Calculated properties

Q: What does DFT (r2SCAN) give for Li3NbO4 (space group I-43m) (element: Li)?
A: The Li intercalation capacity is 214 mAh/g.